At the r2SCAN+rVV10 level, BiSn4Se5 [I4] shows a Re ε_r at 633 nm wavelength of 10 and an imaginary dielectric function ε_2(633 nm) of 38.
At the DFT-r2SCAN level, Zn4Au3AgCa2 [No. 115] shows a Re ε_r at 633 nm wavelength of -17 and an imaginary dielectric function ε_2(633 nm) of 10.
According to DFT-r2SCAN, YAu2Ga2 [P4/nmm] has a Re ε_r at 633 nm wavelength of -6.3 and an imaginary dielectric function ε_2(633 nm) of 15.
At the DFT-r2SCAN level, ScNiCuAl [F-43m] shows a Re ε_r at 633 nm wavelength of -3.8 and an imaginary dielectric function ε_2(633 nm) of 11.
At the DFT-r2SCAN level, In4AuPt3Sr2 [No. 115] shows a Re ε_r at 633 nm wavelength of -12 and an imaginary dielectric function ε_2(633 nm) of 15.
At the DFT-r2SCAN level, InCuNd [No. 189] shows a Re ε_r at 633 nm wavelength of 3.8 and an imaginary dielectric function ε_2(633 nm) of 19.
At the DFT-r2SCAN level, FeNiRh2 [I-4m2] shows a Re ε_r at 633 nm wavelength of -16 and an imaginary dielectric function ε_2(633 nm) of 41.
According to DFT-r2SCAN, In2ZnCu [No. 38] has a Re ε_r at 633 nm wavelength of -34 and an imaginary dielectric function ε_2(633 nm) of 27.
At the r2SCAN+rVV10 level, Au2TeSe [No. 8] shows a Re ε_r at 633 nm wavelength of 2.7 and an imaginary dielectric function ε_2(633 nm) of 19.
At the DFT-r2SCAN level, GaScGe [No. 65] shows a Re ε_r at 633 nm wavelength of -6.9 and an imaginary dielectric function ε_2(633 nm) of 23.
According to DFT-r2SCAN, AgRh2Sc6 [No. 71] has a Re ε_r at 633 nm wavelength of -3.3 and an imaginary dielectric function ε_2(633 nm) of 17.
According to DFT-r2SCAN, Al3PdMg [No. 62] has a Re ε_r at 633 nm wavelength of -13 and an imaginary dielectric function ε_2(633 nm) of 30.
At the DFT-r2SCAN level, Sc3Au11 [Immm] shows a Re ε_r at 633 nm wavelength of -5.4 and an imaginary dielectric function ε_2(633 nm) of 13.
At the DFT-r2SCAN level, Sn5Au4Ca [No. 71] shows a Re ε_r at 633 nm wavelength of -9.7 and an imaginary dielectric function ε_2(633 nm) of 20.
At the DFT-r2SCAN level, AlPdCoZr [No. 216] shows a Re ε_r at 633 nm wavelength of 9.4 and an imaginary dielectric function ε_2(633 nm) of 17.
According to DFT-r2SCAN, Ga9Ru2Ca3 [No. 71] has a Re ε_r at 633 nm wavelength of 3.0 and an imaginary dielectric function ε_2(633 nm) of 20.
At the DFT-r2SCAN level, Mn2LaP2 [No. 139] shows a Re ε_r at 633 nm wavelength of 9.1 and an imaginary dielectric function ε_2(633 nm) of 14.
According to DFT-r2SCAN, CuNi4Cr [No. 123] has a Re ε_r at 633 nm wavelength of -10 and an imaginary dielectric function ε_2(633 nm) of 23.
At the r2SCAN+U level, NdNiO2 [P4/mmm] shows a Re ε_r at 633 nm wavelength of 4.9 and an imaginary dielectric function ε_2(633 nm) of 1.8.
According to DFT-r2SCAN, Ga2Pd6B [No. 225] has a Re ε_r at 633 nm wavelength of -14 and an imaginary dielectric function ε_2(633 nm) of 29.
At the DFT-r2SCAN level, In2Ir2RhMgY3 [No. 38] shows a Re ε_r at 633 nm wavelength of -0.82 and an imaginary dielectric function ε_2(633 nm) of 16.
At the DFT-r2SCAN level, Al6PtMg2 [No. 164] shows a Re ε_r at 633 nm wavelength of -13 and an imaginary dielectric function ε_2(633 nm) of 32.
According to DFT-r2SCAN, Cu3MgLa3 [No. 63] has a Re ε_r at 633 nm wavelength of -12 and an imaginary dielectric function ε_2(633 nm) of 17.
At the DFT-r2SCAN level, Ba2NiAsN [P4/mmm] shows a Re ε_r at 633 nm wavelength of 4.6 and an imaginary dielectric function ε_2(633 nm) of 3.6.